First-principles data

Within HSE06 with spin-orbit coupling, triclinic SnC2NH8I2Br (P1, No. 1) is found to have a HSE06 spin splitting at the conduction band minimum of 111 meV, a CBM k-linear spin-splitting strength (HSE06+SOC) of 1.53 eV Å, a Rashba character of the spin texture around the conduction band minimum in HSE06 of 63 %, a single-axis share of the spin texture at the conduction band minimum in HSE06 of 92 %, a HSE06-calculated overall uniaxial share of spin polarisation at the conduction band edge of 89 % and a valence-band-edge valley splitting calculated with HSE06 of 0.000 meV.